Simulation summary

Y4MgAgAl2 in R-3m | r²SCAN | average imaginary part of the interband relative permittivity (800–2500 nm) 27
NaBC in P63/mmc | r²SCAN | mean atomic volume 9.5 A^3/atom
Hf2CS MAX phase | r²SCAN | root-mean-square Fermi speed ⟨v_F²⟩^(1/2) 6.86 10⁵ m/s | plasma frequency for light polarized along a 3.72 eV | ωp,b 3.72 eV | plasma frequency ωp along c 2.80 eV
PtPd5Cr2 in I4/mmm | LDA (remark: not the ground state) | bulk modulus B0 234 GPa
MgTi2Zr in P4mm | LAK (remark: doubtful) | ⟨vF⟩ 1.949 10⁵ m/s
BaAg2In in R-3m | r²SCAN | local magnetic moment on In 0.05 μB
La2O3 (0001) [P-3m1] deposited on PbTe (100) [Fm-3m] | r2SCAN+rVV10 | interface separation energy 0.501 J/m^2 | shortest nearest-neighbor distance across the interface 2.44 angstrom | interfacial dipole -0.355 eV
In3BiS6 in P21/m, conduction-band electrons | HSE06 with spin–orbit coupling | 300 K Seebeck coefficient when doped to 1e+18 carriers per cubic centimeter -556 μV/K | 300 K Seebeck coefficient when doped to 1e+19 carriers per cubic centimeter -358 μV/K | 300 K Seebeck coefficient when doped to 1e+20 carriers per cubic centimeter -164 μV/K
PaCr2BaO8 in P-1 | r2SCAN+U | me* at 20° from the ab-plane normal 15 m0
GaCu in Pnma, (001) slab | RPBE | vacuum work function 3.98 eV
h-BN in P63/mmc, Mg on B's site next to N on B's site | HSE06 (remark: Mg_B–N_B(-2) has rearranged away from the named sites; some electrons of Mg_B–N_B(-2) may be the host's own; the host may rearrange around Mg_B–N_B(-2)) | net spin moment at charge -2 1 μB
HgCd3S3Te in R3m | r²SCAN | conduction-band effective mass 0.09 m0
P21/m HfS3(001) on F-43m LiZnN(110) | r2SCAN+rVV10 | interface separation energy 0.90 J/m^2 | shortest nearest-neighbor distance across the interface 2.63 angstrom
F-43m ZnTe(110) on Fm-3m PbTe(100) | r2SCAN+rVV10 | interface separation energy 0.251 J/m^2 | shortest nearest-neighbor distance across the interface 2.73 angstrom | interfacial dipole 0.399 eV
Ir3Rh2Y2B4 in Fmmm | r²SCAN | unscreened Drude ħω_p 3.21 eV | lowest unscreened intraband plasma energy over electric-field directions 2.74 eV | first (lowest) plasmon energy 17.36 eV | αs (opaque sample) 49 % | fraction of daylight transmitted by a 10-nm-thick film 24 % | width of the hyperbolic region 0.00 eV
silicon(IV) selenide (SiSe2) in I-42d, B at the Si position | r2SCAN+rVV10 with HSE06 band edges (remark: further charges may be stable) | ZPL energy for electron capture by the 0 charge state 2.42 eV | reorganisation energy λ for electron capture by a centre of charge 0 0.50 eV | avg. phonon energy (e⁻ capture at q = 0) 36 meV | S (Huang–Rhys, lower bound) for e⁻ capture at q = 0 13.7 | configuration-coordinate crossing-point barrier for electron capture by the 0 charge state 1.84 eV | PL peak position for radiative electron capture by the 0 charge state 1.92 eV
PdPt5Cu6 in P2/m | r²SCAN | real part of the relative permittivity at 633 nm -12 | ε″(633 nm) 17
PtPd3Sc2 in R-3m, fixed Sc2Co3Pt cell | PBEsol | frequency of the lowest Γ-point optical mode (negative values denote imaginary frequencies) -105.0 cm-1
FeSeO4·H2O in C2/c | r2SCAN+U | heat of formation -1.12 eV/atom
Zr2CSe in R-3m | r²SCAN | imaginary part of the dielectric constant due to interband transitions at 0.5 eV 48 | imaginary part of the dielectric constant due to interband transitions at 0.75 eV 50 | imaginary part of the dielectric constant due to interband transitions at 1 eV 35 | imaginary part of the dielectric constant due to interband transitions at 1.25 eV 14 | imaginary part of the dielectric constant due to interband transitions at 1.5 eV 9.0 | imaginary part of the dielectric constant due to interband transitions at 2 eV 6.3
C4H9N in P21/c | r2SCAN+rVV10 | principal component of the electric field gradient at the nitrogen site -9.24 ×10²¹ V/m² | ηQ(N) 0.37 | unsigned quadrupole coupling constant (QCC) of N 4.57 MHz | highest zero-field quadrupole resonance frequency of the N nuclei 3.84 MHz
Ca2LaRh2 in Immm | r²SCAN | unscreened Drude ħω_p 3.22 eV | lowest unscreened intraband plasma energy over electric-field directions 2.53 eV | first (lowest) plasmon energy 10.48 eV | αs (opaque sample) 47 % | fraction of daylight transmitted by a 10-nm-thick film 22 % | width of the hyperbolic region 0.00 eV
C6H6CeNO8S in P-1 | r2SCAN+rVV10 | heat of formation -1.02 eV/atom
Ti3NbN4 in Pm-3m | r²SCAN | Raman efficiency dS/dΩ of the most intense line 0 ×10⁻⁹ per cm per sr | total Raman scattering efficiency S 0 ×10⁻⁹ per cm per sr